Calculated properties

Formula & Space group & Theory & Result \\
\hline
Cd3HgSe6Zn2 & Cm, #8 & PBEsol & E_form -0.53 eV atom⁻¹ \\
InNpO6Sr2 & P2_1/c, #14 & r2SCAN+U & energy above hull (E_hull) 10 meV per atom; density ρ 7.08 g/cm³ \\